Simulation summary

At the BEEF-vdW level, Cu6Pt5Ni3Co2 (P1, #1) (ordered, space group P1, 41% unlike pairs) shows a total magnetic moment per atom of 0.36 μB/atom.

According to r2SCAN+rVV10, the Cr3C(001) [Pnma]/TiO(201) [C2/m] interface has a work of separation of 4.15 J/m^2, a shortest interatomic distance across the interface of 1.97 Å and a contact potential difference Φ(film) − Φ(substrate) of 1.49 eV.

According to r²SCAN, NbTiInO6 (P-31c, #163) has an E_hull of 43 meV atom⁻¹, a cohesive energy of 6.13 eV per atom and a ρ_calc of 5.58 g/cm³.

At the r2SCAN shifted to the HSE06 gap level, ZrHgF6 (Fm-3m, #225) shows a refractive index n (λ → ∞) of 1.45, a clamped-ion dielectric permittivity ε(∞) of 2.11, a real refractive index (589 nm) of 1.46, an Abbe value of 57, a lowest photon energy with direct absorption coefficient α_dir ≥ 1 μm⁻¹ of 6.57 eV and a calculated optical absorption onset relative to E_g of 0.56 eV.

At the r2SCAN+rVV10 level, Ga2IrBa2 (R-3m, #166) shows a N(E_F) including spin-orbit coupling of 0.70 per eV per atom.

At the PBEsol level, MoTi7 (P4/mmm, #123) shows a mean atomic volume of 16.2 Å³/atom.

According to r²SCAN, Pt2LaSrP2 (P-3m1, #164) has a Pt–P nearest-neighbor distance of 2.41 Å, a La–P nearest-neighbor distance of 3.17 Å and a Sr–Pt nearest-neighbor distance of 3.26 Å.

At the r²SCAN level, GaAl2Sc2N5 (R-3m, #166) shows a reciprocal of the direction-averaged inverse hole effective mass of 0.683 m_0, a G_H of 149.3 GPa, a Young's modulus (Voigt–Reuss–Hill average) of 370.7 GPa, a C11 of 486.1 GPa and a C12 of 137.9 GPa.

At the r²SCAN level, CuNiCa2N (P4/mmm, #123) shows a main component V_zz of the EFG tensor at Ca of -6.19 ×10²¹ V/m², an asymmetry parameter of the electric field gradient at Ca of 0.00, a Ca quadrupolar coupling constant C_Q (absolute value) of 6.11 MHz, a highest Ca NQR frequency of 1.31 MHz, a main component V_zz of the EFG tensor at Ni of -3.06 ×10²¹ V/m² and an asymmetry parameter of the electric field gradient at Ni of 0.00.

According to PBEsol, La3YO (Pm-3m) (at 1.5 GPa) has a mean atomic volume of 25.8 Å³/atom.

At the r2SCAN+rVV10 with HSE06 band edges level, H_i in AlGaAg2Se4 (I-4, #82) (defect formation energy minimized over growth conditions) shows a formation energy E_f of the defect with charge +1 for a Fermi level at the top of the valence band of 0.72 eV and a formation energy E_f of the defect with charge -1 for a Fermi level at the top of the valence band of 3.31 eV.

At the LDA level, IrFeSc4 (P4/mmm, #123) (remark: doubtful: it includes the strain energy of another functional's geometry) shows a formation energy from the elements of -0.42 eV per atom.